| Crystal | Symmetry | Method | Result |
|---|---|---|---|
| moschelite (HgI) | I4/mmm | r²SCAN+D3(BJ) | unit cell volume 286.4 Å³; number of atoms in the cell 8 |
| monoclinic NaSb | P2$_{1}$/c, #14 | PET-OMAD-S (machine-learned potential) | cell volume (Z = 8) 467.2 Å³ |
| tetragonal CIn$_{2}$S | P$\bar{4}$m2, #115 | HSE06 hybrid DFT | cell volume 82.50 Å³; number of atoms in the cell 4 |
| orthorhombic Cl$_{3}$Rb | Pnma, #62 | HSE06 hybrid DFT | unit cell volume 516.8 Å³; number of atoms in the cell 16; volume per atom 32.30 Å³ |
| monoclinic Al$_{8}$Pd$_{3}$Pt$_{3}$ | P2/m, #10 | DFT (PBEsol) | unit cell volume 223.8 Å³; number of atoms in the cell 14; volume per atom 15.99 Å³ |
| hexagonal BCEu$_{3}$Pd$_{7}$ | P6$_{3}$/mmc, #194 | PBE+U | conventional cell volume (Z = 2) 425.0 Å³; volume per atom 17.71 Å³ |
| trigonal Ge$_{3}$Mn$_{4}$Ru | P$\bar{3}$1m, #162 | r2SCAN meta-GGA | volume of the unit cell 231.8 Å³; number of atoms in the cell 16 |
| tetragonal AlMo$_{2}$Nb | P4/mmm, #123 | PET-MAD-S 1.6 (machine-learned potential) | volume of the unit cell 63.26 Å³; number of atoms in the cell 4 |
| AlGe2As | I-42d | HSE06 hybrid DFT | unit cell volume (16 atoms) 379.0 Å³ |
| trigonal ordered NbS$_{0.75}$Se$_{1.25}$ | P3m1, #156 | HSE06+D3(BJ) | conventional cell volume (12 atoms) 236.7 Å³; volume per atom 19.73 Å³ |
| beta-Pb3(PO4)2 | R-3m | r²SCAN+rVV10 | volume of the unit cell (hexagonal axes, Z = 3) 519.5 Å³ |
| KI | Fm-3m | r²SCAN+D3 | cell volume V (Z = 4) 345.6 Å³ |
| cubic PtSSb | P2$_{1}$3, #198 | PET-MAD-S 1.6 (machine-learned potential) | unit cell volume (12 atoms) 245.7 Å³ |
| B2 PdCu | Pm-3m | SevenNet-0 (machine-learned potential) | cell volume V (Z = 1) 27.42 Å³; volume per atom 13.71 Å³ |
| Ru<sub>4</sub>CoPtAl<sub>6</sub> | P4/mmm | DFT (PBEsol) | volume of the unit cell (12 atoms) 156.6 Å³; volume per atom 13.05 Å³ |
| tetragonal Ga$_{4}$MoRh$_{5}$ | P4/mmm, #123 | r²SCAN+rVV10 | volume of the conventional unit cell (Z = 1) 135.8 Å³ |
| cubic BaCa$_{3}$O | Pm$\bar{3}$m, #221 | PBE+D3 | unit-cell volume (Z = 1) 149.6 Å³ |
| monoclinic Mo$_{6}$TaTi$_{2}$ | C2/m, #12 | MACE-MPA-0 (machine-learned potential) | cell volume V 288.6 Å³; number of atoms in the cell 18 |
| tetragonal Co$_{2}$EuSi$_{2}$ | I4/mmm, #139 | DFT (PBE) | volume of the unit cell 154.0 Å³; number of formula units Z 2 |
| Sr4Ag3Sn | Pmm2 | DFT (PBEsol) | unit cell volume (8 atoms) 250.4 Å³ |
| orthorhombic LaNaO$_{6}$Zr$_{2}$ | Amm2, #38 | r2SCAN meta-GGA | unit cell volume (20 atoms) 281.4 Å³ |
| Pb4Se3Te | P21/m | r2SCAN meta-GGA | unit cell volume 492.6 Å³; number of formula units Z 2; volume per atom 30.78 Å³ |
| tetragonal MgNbTi$_{2}$ | P4/mmm, #123 | DFT (PBEsol) | volume of the unit cell 71.90 Å³; number of atoms in the cell 4; volume per atom 17.98 Å³ |
| trigonal HfIn$_{2}$Si$_{2}$Zr | P$\bar{3}$m1, #164 | PET-OMAD-S (machine-learned potential) | volume of the unit cell 113.0 Å³; number of formula units Z 1; volume per atom 18.83 Å³ |